| crystal | symmetry | theory | DOS(E<sub>F</sub>) [per eV per atom] |
|---|---|---|---|
| monoclinic Ca<sub>2</sub>P<sub>2</sub>Rh<sub>3</sub> | C2/m | r²SCAN | 0.54 |